Simulation summary

Q: What does r²SCAN give for CuNiSrGe [R3m, rhombohedral]?
A: The ε″ (interband, 0.5 eV) is 43, the ε″ (interband, 0.75 eV) is 16, the ε″ (interband, 1 eV) is 15, the ε″ (interband, 1.25 eV) is 9.7, the ε″ (interband, 1.5 eV) is 14 and the ε″ (interband, 2 eV) is 7.6.